Simulation summary

a-Al0.51Ta0.25Zr0.24O1.87
functional: r2SCAN
remark: a learned potential made the glass
dielectric constant κ (static): 14.438

orthorhombic F6NO2Pt in Cmmm, at 2 gigapascals
functional: r²SCAN+D3(BJ)
electronic DOS in a window of about ±0.2 eV centered on the Fermi energy: 0.527 states/eV per atom
spin polarization around the Fermi energy: -93.85 %
largest atomic spin magnetic moment: 0.415 Bohr magnetons

monoclinic C10H8CdN2O2S2 in P21/c
functional: r²SCAN+rVV10
C46: -0.2 GPa

SrSO4 in P21/c
functional: r2SCAN
B_0: 67 GPa
observed: SrSO4 (Pnma): bulk modulus 82 GPa

Bi2Te2Se in P21/m
functional: HSE06+SOC
thermoelectric power of the undoped crystal along its least conducting principal axis at 900 K: 26 μV/K

hexagonal Nb2Se3Te in P-6m2
functional: HSE06
max. abs. magnetic moment per Nb atom (within atomic spheres): 0.62 Bohr magnetons

triclinic C16H28N2NiO10S4 in P-1
functional: r²SCAN+rVV10
conduction-band effective mass at 9° from the a axis: 0.66 m₀
effective mass of electrons (19° from the normal to the a–c plane): 2.6 m₀

L12 FePt3 in Pm-3m
functional: WC
remark: not the ground state
net magnetization: 1.06 μ_B/atom
observed: FePt3 (disordered, Fm-3m): saturation moment per atom 1 μB (disordered by plastic deformation, 24.9 at.% Fe)